DFT results

We ran r2SCAN shifted to the HSE06 gap on Na2TbHoS4 in P2/m, #10 (remark: 4f levels left out) and found that its direct optical absorption onset E_onset at 1 μm⁻¹ is 3.98 eV, its calculated absorption onset energy minus bandgap is 0.79 eV, its direct optical absorption onset E_onset at 10 μm⁻¹ is 4.04 eV, its optical absorption coefficient for vertical transitions at a wavelength of 589 nm is 0.00 per μm and its η_max of an ideal 0.5 μm thick solar cell (direct transitions only) is 0.1 %.